First-principles data

formula & space group & method & remark & result \\
\hline
MgWO4 & P-43m & r2SCAN+U & - & magnetic moment per formula unit 0.00 μB \\
LuMgGaO4 & R3m & r2SCAN & - & total magnetization 0.00 μB per formula unit \\
tetragonal sodium orthothiosilicate (Na$_4$SiS$_4$) & No. 114 & r2SCANh & - & total spin moment 0.00 μB per formula unit \\
V4Fe5Ge & P4/mmm & WC & another spin order may be lower & total magnetization 3.13 μB per formula unit \\
NaCuSe2 & Cccm & r2SCAN & - & net magnetic moment per f.u. 0.00 Bohr magnetons \\
orthorhombic Zr$_2$WVO$_8$ & No. 65 & PBEsol & another spin order may be lower & net magnetic moment per f.u. 2.99 Bohr magnetons \\
hexagonal Fe$_3$O$_3$(BO$_3$) & No. 176 & HSE06 & - & net magnetic moment per f.u. 0.00 Bohr magnetons \\
trigonal Sr$_3$Fe$_2$SnO$_9$ & No. 164 & r2SCAN & - & total spin moment 8.00 μB/formula unit \\